Computed values

crystal  space group  system  method  lowest zone-centre optic mode frequency (negative when imaginary) [cm-1]
MgGeP2  I-42d  -2% biaxial strain in the (100) plane  DFT (r2SCAN)  110.8
ordered Mg₀.₂₅Cd₀.₂₅Zn₀.₅O  P4̄2m, tetragonal  -  DFT-PBEsol  100.7
Ag₃TaSSe₃  R3m, rhombohedral  -  rev-vdW-DF2  31.58
FeB-type HfSi  Pnma  at 7.5 GPa  PET-OMAD-S (machine-learned potential)  114.9
BaZrSb₂O₈  P3̄m1, trigonal  -  PBEsol0  -74.24
KIrS₂ (potassium iridium sulfide)  R3m, rhombohedral  -  DFT (LDA)  119.6
GaSbAs₂  R3̄m, rhombohedral  -  hybrid DFT (HSE06)  -32.53
Cs2MgSi  Cmcm  -  SOGGA  37.44